First-principles data

At the r²SCAN+rVV10 level, BaAg₂SiSe₂S₂ in C2, no. 5 shows an E_above_hull of 12 meV atom⁻¹, an E_coh of 4.11 eV atom⁻¹ and a density of 5.17 g/cm3.

According to r²SCAN+U, MgMnTeO₆ in P3̄1c, no. 163 has an E_above_hull of 0.0 meV atom⁻¹, a density of 5.19 g/cm3 and a SOC-corrected formation energy of -1.871 eV atom⁻¹.

At the r²SCAN+rVV10 level, Tl₂BeSnTe₄ in I4̄2m, no. 121 shows an E_above_hull of 28 meV atom⁻¹, an E_coh of 3.08 eV atom⁻¹, a density of 7.08 g/cm3 and a SOC-corrected formation energy of -0.287 eV atom⁻¹.

According to r2SCAN, Na₂CrO₄·4H₂O in P2₁/c, no. 14 has an E_above_hull of 0.0 meV atom⁻¹, an E_coh of 3.90 eV atom⁻¹ and a density of 1.96 g/cm3. Experimentally, Na2CrO4·4H2O (P21/c) has a density of 1.9 g/cm³ (monoclinic).

At the r²SCAN+rVV10 level, C₅H₆N₂O₅ in P1̄, no. 2 shows an E_above_hull of 97 meV atom⁻¹, an E_coh of 4.96 eV atom⁻¹ and a density of 1.83 g/cm3.

According to r²SCAN+rVV10, Tl₄CeY₃Se₈ in R3̄m, no. 166 has an E_above_hull of 4 meV atom⁻¹, an E_coh of 4.62 eV atom⁻¹, a density of 6.60 g/cm3 and a SOC-corrected formation energy of -1.558 eV atom⁻¹.

At the r²SCAN+rVV10 level, C₁₆H₁₂F₃N₃O₃S in P1̄, no. 2 shows an E_above_hull of 282 meV atom⁻¹, an E_coh of 5.08 eV atom⁻¹ and a density of 1.70 g/cm3.

According to r2SCAN, CaBi₂HfO₆ in R3, no. 146 has an E_above_hull of 54 meV atom⁻¹, an E_coh of 5.42 eV atom⁻¹, a density of 8.12 g/cm3 and a SOC-corrected formation energy of -2.321 eV atom⁻¹.

At the r²SCAN+U level, NiFe2(PO4)2 in P21/c shows an E_above_hull of 0.0 meV atom⁻¹ and a density of 4.04 g/cm3.

According to r2SCAN, Ac₂PH₂Br in P3̄m1, no. 164 has an E_above_hull of 0.0 meV atom⁻¹, an E_coh of 4.19 eV atom⁻¹, a density of 6.96 g/cm3 and a SOC-corrected formation energy of -1.446 eV atom⁻¹.

According to r2SCAN, KAgO in I4/mmm, no. 139 has an E_above_hull of 0.0 meV atom⁻¹, an E_coh of 3.07 eV atom⁻¹ and a density of 4.11 g/cm3. Experimentally, KAgO (tetragonal, I-4) has a density of 4.04 g/cm³ (X-ray density).

At the r2SCAN level, BaRh2(SeO3)4 in P2/c shows an E_above_hull of 0.0 meV atom⁻¹, an E_coh of 4.19 eV atom⁻¹ and a density of 5.12 g/cm3.